Simulation summary

- Zn$_3$SeC$_3$ (No. 187): optB88-vdW formation energy 0.68 eV per atom
- K3Co2F7 (C2): r2SCAN+U formation energy -2.74 eV per atom
- SrSnSi$_3$O$_9$ (No. 188): r²SCAN formation energy -2.87 eV per atom
- Sn2GeS3Se3 (P3m1): HSE06+D3(BJ) formation energy -0.42 eV per atom
- iron aluminum titanium oxide FeAlTiO$_5$ (No. 12): r2SCAN+U formation energy -2.77 eV per atom
- ordered Mg$_{0.375}$Hg$_{0.625}$S$_{0.875}$Se$_{0.125}$ (No. 156): SG4 formation energy -0.57 eV per atom
- Ni2N (P42/mnm): r²SCAN formation energy 0.18 eV per atom
- magnesium tin oxide MgSnO$_3$ (No. 63): MACE-MPA-0+D3(BJ) (machine-learned potential) formation energy -2.21 eV per atom
- C10H8N6 (P21): r2SCAN+rVV10 formation energy 0.07 eV per atom
- Fr3Rh2H9 (P63/mmc): r²SCAN formation energy -0.32 eV per atom
- AgInSnSe4 (I-4): r2SCAN+rVV10 formation energy -0.47 eV per atom
- titanium tantalum aluminum carbide Ti$_3$TaAl$_2$C$_2$ (No. 156): HSE06 formation energy -0.83 eV per atom